Computed values

| Crystal | Space group | System | Method | Remark | Result |
|---|---|---|---|---|---|
| calcium ferrite-type In₂SrO₄ | - | strontium on the indium site, Wyckoff position 4c at (0.07, 0.25, 0.39) | r2SCAN with HSE06 band edges | - | zero phonon line (electron capture at charge 0) 2.34 eV; relaxation energy (electron capture at charge 0) 0.82 eV; mean phonon energy (electron capture at charge 0) 50 meV; lower bound on the Huang Rhys factor (electron capture at charge 0) 16.6; classical barrier to nonradiative capture (electron capture at charge 0) 0.70 eV; emission peak if radiative (electron capture at charge 0) 1.52 eV |
| PrNaO₂ | I4₁/amd, #141 | oxygen vacancy | r2SCAN with HSE06 band edges | further charges may be stable | zero phonon line (electron capture at charge +2) 2.38 eV; relaxation energy (electron capture at charge +2) 0.86 eV; mean phonon energy (electron capture at charge +2) 45 meV; lower bound on the Huang Rhys factor (electron capture at charge +2) 19.2; classical barrier to nonradiative capture (electron capture at charge +2) 0.68 eV; emission peak if radiative (electron capture at charge +2) 1.52 eV |
| 3C-SiC | - | iron dopant on a carbon site | r2SCAN with HSE06 band edges | - | zero phonon line (hole capture at charge 0) 1.74 eV; relaxation energy (hole capture at charge 0) 0.39 eV; mean phonon energy (hole capture at charge 0) 74 meV; lower bound on the Huang Rhys factor (hole capture at charge 0) 5.2; classical barrier to nonradiative capture (hole capture at charge 0) 1.19 eV; emission peak if radiative (hole capture at charge 0) 1.36 eV |
| NbScO₄ | Pnc2, #30 | fluorine dopant on an oxygen site, Wyckoff position 4c at (0.19, 0.21, 0.29) | r2SCAN with HSE06 band edges | further charges may be stable | zero phonon line (hole capture at charge 0) 4.08 eV; relaxation energy (hole capture at charge 0) 0.87 eV; mean phonon energy (hole capture at charge 0) 82 meV; lower bound on the Huang Rhys factor (hole capture at charge 0) 10.6; classical barrier to nonradiative capture (hole capture at charge 0) 2.95 eV; emission peak if radiative (hole capture at charge 0) 3.21 eV |